Calculated properties

DD-RSH-CAM predicts that C vacancy in C10Cl8 in P21/c (site 4e at 0.34 0.06 0.3) has a charge-state transition level (-/2-) referenced to the VBM of 3.83 eV and a charge-state transition level (-/2-) under the CBM of 0.26 eV.
DFT-HSE06 predicts that indium replacing hafnium in glassy La$_{2}$Hf$_{2}$O$_{7}$ (mean over sites) (remark: this method failed its lab check; a learned potential made the glass) has a charge-state transition level (-/3-) referenced to the VBM of 4.28 eV and a charge-state transition level (-/3-) under the CBM of 1.06 eV.
r2SCAN with HSE06 band edges predicts that a hydrogen interstitial defect in NiAs-type BaO (remark: further charges may be stable) has a charge-state transition level (+/-) referenced to the VBM of 2.75 eV and a charge-state transition level (+/-) under the CBM of 1.06 eV.
DFT-HSE06 gives a selenium self-interstitial in Mg$_{2}$OSe in Pmmn (remark: further charges may be stable) a charge-state transition level (2+/0) referenced to the VBM of 0.26 eV, a charge-state transition level (2+/0) under the CBM of 3.31 eV, a charge-state transition level (0/2-) referenced to the VBM of 2.73 eV and a charge-state transition level (0/2-) under the CBM of 0.84 eV.
DFT-r2SCAN predicts that carbon replacing nitrogen paired with phosphorus replacing silicon in β-Si$_{3}$N$_{4}$ has a charge-state transition level (2+/+) referenced to the VBM of -0.47 eV, a charge-state transition level (+/0) referenced to the VBM of 0.49 eV and a charge-state transition level (0/2-) referenced to the VBM of 4.12 eV.
DFT-HSE06 gives fluorine replacing nitrogen paired with tin replacing gallium in hexagonal GaN a charge-state transition level (3+/+) referenced to the VBM of 1.24 eV and a charge-state transition level (3+/+) under the CBM of 1.95 eV.
DFT-HSE06 gives cobalt replacing copper in Cu$_{2}$Al$_{2}$Te$_{3}$S in C2 a charge-state transition level (+/0) referenced to the VBM of 0.54 eV and a charge-state transition level (+/0) under the CBM of 1.52 eV.
r2SCAN with HSE06 band edges gives N on O's site in K2ZrGe2O7 in C2/c (site 4e at 0 0.14 0.25) (remark: further charges may be stable) a charge-state transition level (3+/0) referenced to the VBM of 1.56 eV, a charge-state transition level (3+/0) under the CBM of 4.38 eV, a charge-state transition level (0/-) referenced to the VBM of 2.36 eV and a charge-state transition level (0/-) under the CBM of 3.58 eV.
DFT-HSE06 gives antimony replacing selenium in Na$_{2}$Se$_{3}$ in Pnma (site 4c at 0.38 0.25 0.2) a charge-state transition level (+/0) referenced to the VBM of 0.23 eV, a charge-state transition level (+/0) under the CBM of 1.17 eV, a charge-state transition level (0/-) referenced to the VBM of 1.22 eV and a charge-state transition level (0/-) under the CBM of 0.17 eV.
DFT-r2SCAN predicts that aluminum replacing gallium paired with a gallium monovacancy in monoclinic Ga$_{2}$O$_{3}$ (remark: the host may rearrange around Al_Ga–v_Ga(-2); Al_Ga–v_Ga can rearrange into a lower defect) has a charge-state transition level (-/2-) referenced to the VBM of 1.29 eV and a charge-state transition level (2-/3-) referenced to the VBM of 1.25 eV.
DFT-HSE06 gives a fluorine monovacancy in Ba$_{3}$Al$_{2}$F$_{12}$ in Pnnm (site 4g at 0.04 0.86 0) a charge-state transition level (+/0) referenced to the VBM of 7.22 eV, a charge-state transition level (+/0) under the CBM of 2.00 eV, a charge-state transition level (0/-) referenced to the VBM of 8.44 eV and a charge-state transition level (0/-) under the CBM of 0.77 eV.
r2SCAN with HSE06 band edges gives Lu vacancy in LuNbO4 in P2/c (remark: further charges may be stable) a charge-state transition level (2+/+) referenced to the VBM of 0.87 eV, a charge-state transition level (2+/+) under the CBM of 4.10 eV, a charge-state transition level (+/0) referenced to the VBM of 1.13 eV, a charge-state transition level (+/0) under the CBM of 3.85 eV, a charge-state transition level (0/3-) referenced to the VBM of 1.39 eV and a charge-state transition level (0/3-) under the CBM of 3.58 eV.
DFT-HSE06 predicts that molybdenum replacing arsenic in PbAs$_{2}$O$_{6}$ in P$\bar{3}$1m has a charge-state transition level (+/0) referenced to the VBM of 1.44 eV and a charge-state transition level (+/0) under the CBM of 2.42 eV.
r2SCAN with HSE06 band edges predicts that N on O's site in Bi2Mg4O9 in P-3c1 (site 6f at 0.3 0 0.25) has a charge-state transition level (3+/2+) referenced to the VBM of 1.38 eV, a charge-state transition level (3+/2+) under the CBM of 1.47 eV, a charge-state transition level (0/-) referenced to the VBM of 2.24 eV and a charge-state transition level (0/-) under the CBM of 0.61 eV.
DFT-HSE06 gives Bi vacancy in Mg3BiN in Pm-3m a charge-state transition level (3+/2+) referenced to the VBM of 0.01 eV, a charge-state transition level (3+/2+) under the CBM of 1.26 eV, a charge-state transition level (2+/+) referenced to the VBM of 0.37 eV, a charge-state transition level (2+/+) under the CBM of 0.89 eV, a charge-state transition level (+/0) referenced to the VBM of 1.26 eV and a charge-state transition level (+/0) under the CBM of 0.00 eV.
r2SCAN with HSE06 band edges predicts that interstitial Mo in In2MoO6 in P42/mnm (remark: further charges may be stable) has a charge-state transition level (6+/5+) referenced to the VBM of 1.59 eV and a charge-state transition level (6+/5+) under the CBM of 0.72 eV.